At the r2SCAN+rVV10 level, K2NbBr6 in P21/c shows an other spins edge below the valence band top of 1.85 eV and an other spins edge above the conduction band bottom of 0.47 eV.